DFT results

PBEsol run on TiSe in P-6m2 finished: unit cell volume (2 atoms) = 32.99 Å³
LDA+SOC run on Ti3Mo5 in P4/mmm finished: unit cell volume (Z = 1) = 119.4 Å³
r²SCAN run on Ba2MgIn2 in C2/m finished: unit cell volume (20 atoms) = 731.8 Å³, volume per atom = 36.59 Å³
HISS run on Mg2CoCu3 in R-3m finished: unit cell volume (hexagonal axes) = 250.7 Å³, number of atoms in the cell = 18
SevenNet-l3i5 (machine-learned potential) run on LiSbOSe in R3m finished: unit cell volume (hexagonal axes, Z = 3) = 213.9 Å³, volume per atom = 17.83 Å³
PBEsol run on LuVO4 in P2/c finished: unit cell volume (Z = 2) = 129.6 Å³
r²SCAN run on AcTiO3Cl in C2/m finished: unit cell volume (Z = 4) = 423.6 Å³
MACE-MPA-0 (machine-learned potential) run on Ba2ZrPbO6 in P4/mmm finished: unit cell volume = 159.1 Å³, number of atoms in the cell = 10
r2SCAN+rVV10 run on Li2SrNi2N2 in Cmmm finished: unit cell volume (14 atoms) = 184.0 Å³, volume per atom = 13.14 Å³
PBEsol run on Ti3NbCN3 in P4/mmm finished: unit cell volume = 78.20 Å³, number of atoms in the cell = 8
r2SCAN+U+rVV10 run on K5CrCl8 in Cmmm finished: unit cell volume (Z = 2) = 912.5 Å³
r²SCAN run on K2MgSnS4 in I-42m finished: unit cell volume (16 atoms) = 401.9 Å³
LAK run on TiCu5Sb in P4/mmm finished: unit cell volume = 111.0 Å³, number of atoms in the cell = 7
MACE-MPA-0 (machine-learned potential) run on KBiNb2O6 in Fm-3m finished: unit cell volume (40 atoms) = 543.4 Å³, volume per atom = 13.59 Å³
HSE06 run on LiTiNO in Pmmn finished: unit cell volume = 72.09 Å³, number of atoms in the cell = 8
r2SCAN+U run on NiMnF5 in Immm finished: unit cell volume (14 atoms) = 179.9 Å³